Simulation summary

Ga3Al3AsP5 (space group Cm); GGA-PBEsol; unit-cell volume (Z = 2) 496.5 Å³; volume per atom 20.69 Å³
Be16BC7 (space group R-3m); r²SCAN; cell volume (hexagonal axes, 72 atoms) 493.9 Å³; volume per atom 6.860 Å³
LaGeTeO6 (space group P312); SOGGA11; unit-cell volume (9 atoms) 126.4 Å³; volume per atom 14.05 Å³
ZrAuGa (space group F-43m); r2SCAN+rVV10; unit cell volume (Z = 4) 243.9 Å³
TaNb3As2N2 (space group Cm); r2SCAN+rVV10; unit cell volume 227.9 Å³; number of formula units Z 2; volume per atom 14.24 Å³
gamma′-AlCo3; EAM (force field); cell volume V 49.63 Å³; number of formula units Z 1
InAg4Sn (space group C2/m); GGA-PBEsol; volume of the conventional unit cell (12 atoms) 226.0 Å³
Ti3Mn3InAs (space group Amm2); GGA-PBEsol (remark: doubtful); unit cell volume 231.1 Å³; number of formula units Z 2
BaCaMgP2 (space group Cmc2_1); LAK; volume of the unit cell 535.0 Å³; number of formula units Z 4
MgYAlGe2 (space group P3m1); HSE03; unit cell volume (5 atoms) 109.2 Å³
α-Sc; GGA-PBEsol; volume of the conventional unit cell (2 atoms) 47.19 Å³
NiAu2CuSn4 (space group C2/m); HSE; unit cell volume 321.5 Å³; number of formula units Z 2
HoInSe2 (space group R-3m); PET-OMat-S (machine-learned potential); unit cell volume (hexagonal axes, 12 atoms) 344.3 Å³
RbBiTi2O6 (space group I4mm); r2SCAN+rVV10; unit cell volume (20 atoms) 265.4 Å³
RuMo2Al (space group Ama2); PET-MAD-S 1.6 (machine-learned potential); cell volume (Z = 4) 237.8 Å³
ReSSe (space group R3m); optB88-vdW; cell volume (hexagonal axes, Z = 3) 173.8 Å³; volume per atom 19.32 Å³